Calculated properties

| Crystal | Theory | Remark | Formation energy [eV/atom] |
|---|---|---|---|
| amorphous silicon aluminum titanium oxide (Al/(Si+Al+Ti) = 0.29, Ti/(Si+Al+Ti) = 0.06) | r2SCAN | a learned potential made the glass | -2.965 |